Computed values

When CsSnSb (P212121) is calculated with r2SCAN+rVV10, the total spin moment is 0.00 μB per formula unit.
When Ba2FeNbO6 (P4/mmm) is calculated with revPBE (remark: other calculations of this phase find no net moment), the total spin moment is 4.34 μB per formula unit.
When Cu2GeF8 (C2/m) is calculated with r2SCAN+U+rVV10, the total spin moment is 0.00 μB per formula unit.
We ran vdW-DF2 on Mg5VO6 (C2/m) (remark: other calculations of this phase find no net moment) and found that its total spin moment is 3.0 μB per formula unit.
We ran r2SCAN+U on BaLaMnF7 (P-1) (remark: the magnetic order is undecided) and found that its total spin moment is 5.0 μB per formula unit.
When AlBO3 (C2/c) is calculated with HSE06, the total spin moment is 0.00 μB per formula unit.
We ran r2SCAN+rVV10 on Li4Ca(O2)3 (P-6c2) and found that its total spin moment is 0.00 μB per formula unit.
We ran TASK on VWSe2Te2 (P-6m2) (remark: another spin order may be lower) and found that its total spin moment is 1.00 μB per formula unit.
We ran HSE06 on Cu7S4 (Pnma) and found that its total spin moment is 0.00 μB per formula unit.
We ran vdW-DF2 on FeCr2O4 (Fd-3m) and found that its total spin moment is 2.00 μB per formula unit.
When Ni3In (P6_3/mmc) is calculated with HISS (remark: other calculations of this phase find no net moment), the total spin moment is 2.25 μB per formula unit.
We ran r2SCAN0 on KCa7(O2)8 (P1) (remark: the magnetic order is undecided) and found that its total spin moment is 1.00 μB per formula unit.
We ran HISS on Nb5Fe (P4/mmm) and found that its total spin moment is 0.10 μB per formula unit.
We ran r2SCAN+rVV10 on Th2Sb3Se (P4mm) and found that its total spin moment is 0.00 μB per formula unit.
We ran r2SCAN+rVV10 on Al5Nb3O12 (P-3c1) and found that its total spin moment is 0.00 μB per formula unit.
We ran TASK on BeMnTe2 (I-42d) and found that its total spin moment is 0.00 μB per formula unit.
When CsNaTcF6 (P-31c) is calculated with r²SCAN, the total spin moment is 3.00 μB per formula unit.
When LaFeO3 (Pm-3m) is calculated with PBE (remark: another spin order may be lower), the total spin moment is 2.93 μB per formula unit.
We ran r²SCAN on Mn2TaAl (P4/mmm) and found that its total spin moment is 4.70 μB per formula unit.
We ran r²SCAN on YbReB4 (Cmmm) and found that its total spin moment is 0.21 μB per formula unit.
We ran PBE+U on Ba3VAlO6 (C2/c) (remark: another spin order may be lower) and found that its total spin moment is 2.00 μB per formula unit.
When Zr2PdH2 (I4/mmm) is calculated with r²SCAN, the total spin moment is 0.00 μB per formula unit.
We ran r²SCAN on BiRuO4 (P2_1/c) and found that its total spin moment is 0.00 μB per formula unit.
We ran TASK on CuV2O6 (P-1) and found that its total spin moment is 1.00 μB per formula unit.
We ran r²SCAN on AgVO3 (Fmmm) and found that its total spin moment is 0.00 μB per formula unit.
When Ca3Sc2NpN6 (C2/m) is calculated with r²SCAN, the total spin moment is 1.00 μB per formula unit.
We ran PBE+U on KGdGeS4 (P2_1) (remark: other calculations of this phase find no net moment) and found that its total spin moment is 7.0 μB per formula unit.
We ran r²SCAN on Cs3KLi2(PO4)2 (P-4) and found that its total spin moment is 0.00 μB per formula unit.
When LuTiBi (I4/mmm) is calculated with r²SCAN, the total spin moment is 0.00 μB per formula unit.
We ran PBE on ScCoNiSi3 (I4/mmm) and found that its total spin moment is 0.00 μB per formula unit.
We ran r2SCAN+rVV10 on MgTiS2Cl2 (P-3m1) and found that its total spin moment is 0.00 μB per formula unit.
We ran r²SCAN on Y2ScN2Cl (P6_3/mmc) and found that its total spin moment is 0.00 μB per formula unit.